Calculated properties

Compound & Symmetry & Case & Functional & Remark & Result & expt. \\
\hline
LiAlCl4(0 0 1) surface & P21/c, no. 14 & terminated by 2 Cl, with Li beneath, from the bulk band edges & HSE06 hybrid DFT & - & surface electron affinity 1.83 eV & - \\
ordered Ba0.25Sr0.75S(0 0 1) surface & P4/mmm, no. 123 & SrS-terminated, with SrS and SrS beneath, from the bulk band edges & HSE06 hybrid DFT & - & surface electron affinity 1.94 eV & - \\
CaGa2O4(1 1 0) surface & Pna21, no. 33 & terminated by a half layer of O, with 2 O and Ga beneath, from the bulk band edges & r2SCAN meta-GGA & - & surface electron affinity 3.24 eV & - \\
Ba2Ta6O15(TeO3)2(1 1 1) surface & C2/m, no. 12 & O-terminated, with O, Te, O, Ba and O beneath, from the bulk band edges & r2SCAN meta-GGA & - & surface electron affinity 4.02 eV & - \\
SrRuO4(1 0 1) surface & I41/a, no. 88 & Sr-terminated, with O beneath, from the bulk band edges & HSE06 hybrid DFT & - & surface electron affinity 3.12 eV & - \\
MgZn2O3(0 1 0) surface & Imm2, no. 44 & ZnO-terminated, with MgO beneath, from the bulk band edges & r2SCAN meta-GGA & - & surface electron affinity 4.39 eV & - \\
Ag2InAlSe4(1 0 2) surface & I-4, no. 82 & Se-terminated, with Ag2InAlSe2 beneath, from the bulk band edges & r²SCAN+rVV10 & - & surface electron affinity 4.83 eV & - \\
ScSiSe3(0001) surface & R-3, no. 148 & terminated by 3 Se, with Si beneath, from the bulk band edges & r²SCAN+rVV10 & - & surface electron affinity 4.91 eV & - \\
La7GdO12(0 1 1) surface & I212121, no. 24 & Gd-terminated, with 3 O beneath, from the bulk band edges & r2SCAN meta-GGA & - & surface electron affinity 0.71 eV & - \\
SrGa2Si2(11-20) surface & P-3m1, no. 164 & slab thickness = 4.2 Å & r2SCAN meta-GGA & - & surface electron affinity 3.39 eV & - \\
tetragonal SrSnO3 & I4/mcm & (110) surface, ending in Sr2O2 over O, from the bulk band edges & HSE06 hybrid DFT & - & surface electron affinity 1.97 eV & - \\
PbGe2F6(0 1 0) surface & C2/m, no. 12 & slab thickness = 13.9 Å & DFT (PBEsol) & - & surface electron affinity 2.47 eV & - \\
Ca3Cr3(PO4)4(1 0 0) surface & P-1, no. 2 & Ca-terminated, with O beneath, from the bulk band edges & r²SCAN+U & - & surface electron affinity 0.92 eV & - \\
arsenopyrite-type RuSbTe & P21/c & (010) surface, ending in SbTe over 2 Ru, from the bulk band edges & HSE06 hybrid DFT & - & surface electron affinity 4.05 eV & - \\
K2NaInSb2(1 3 0) surface & Cmce, no. 64 & K-terminated, with Sb, K, NaIn, Sb, K and Sb beneath, from the bulk band edges & HSE06 hybrid DFT & - & surface electron affinity 1.74 eV & - \\
TeSe2(2 0 1) surface & C2, no. 5 & terminated by a half layer of Te, with Se beneath, from the bulk band edges & HSE06 hybrid DFT & - & surface electron affinity 4.11 eV & - \\
PbZrF6(1 1 0) surface & Cmme, no. 67 & terminated by 2 F, with F beneath, from the bulk band edges & r2SCAN meta-GGA & - & surface electron affinity 3.00 eV & - \\
C5H10N7NaO2(0 1 1) surface & P-1, no. 2 & terminated by 2 H, with HO beneath, from the bulk band edges & r²SCAN+rVV10 & - & surface electron affinity 1.41 eV & - \\
ordered Mg0.5Zn0.5O(1 0 0) surface & P4/nmm, no. 129 & slab thickness = 9.0 Å & HSE06 hybrid DFT & - & surface electron affinity 3.14 eV & - \\
CuCo(PO4)2 & P21/m & (010) surface, ending in O over O and CuCoP2O4, from the bulk band edges & HSE06 hybrid DFT & - & surface electron affinity 7.91 eV & - \\
Ag2MgGeO4 & I-4 & (100) surface, ending in O over O and Ag2MgGe, from the bulk band edges & HSE06 hybrid DFT & - & surface electron affinity 5.57 eV & - \\
K3FeO3(1 1 0) surface & C2/m, no. 12 & O-terminated, with K beneath, from the bulk band edges & HSE06 hybrid DFT & - & surface electron affinity 0.20 eV & - \\
BiGeTe3(10-12) surface & P-31m, no. 162 & Te-terminated, with BiGe, Te, Te and Te beneath, from the bulk band edges & HSE06 hybrid DFT & - & surface electron affinity 4.28 eV & - \\
SrOsO3(0 0 1) surface & C2/m, no. 12 & slab thickness = 4.1 Å & r²SCAN+rVV10 & - & surface electron affinity 3.70 eV & - \\
Mg2HgZnSe4(1 0 0) surface & I-42m, no. 121 & slab thickness = 8.9 Å & r2SCAN meta-GGA & - & surface electron affinity 4.47 eV & - \\
MgC2 & - & film, in (110) orientation,, around 14 angstroms thick, outermost carbon swapped out for silicon & r2SCAN meta-GGA & - & electron affinity 3.86 eV & - \\
K3Ta2S11 & C2/c & (001) surface, ending in KS (out of KS2) over S (out of KS2), K, 2 S, KS, Ta2S2, 2 S, 4 S, 2 S, Ta2S2, KS, 2 S, K, KS2, KS2 and K, from the bulk band edges & r²SCAN+rVV10 & - & surface electron affinity 3.07 eV & - \\
BeZnS2(1 1 0) surface & I-42d, no. 122 & slab thickness = 3.6 Å & HSE06 hybrid DFT & - & surface electron affinity 2.40 eV & - \\
MoO3(0 1 0) surface & Cmcm, no. 63 & terminated by 2 O, with Mo beneath, from the bulk band edges & r2SCAN meta-GGA & - & surface electron affinity 6.43 eV & MoO3 (Pnma): surface electron affinity 6.4 eV \\
WMo2Se2S4(0001) surface & P3m1, no. 156 & S-terminated, with Mo, S and S beneath, from the bulk band edges & r²SCAN+rVV10 & - & surface electron affinity 4.58 eV & - \\
Ti2GeO6(0 0 1) surface & P42/mnm, no. 136 & slab thickness = 8.8 Å & DFT (PBEsol) & - & surface electron affinity 4.95 eV & - \\
Ga4TeS3 & Cm & sheet, 2 layers & r²SCAN+D3(BJ) & doubtful & surface electron affinity 3.51 eV & - \\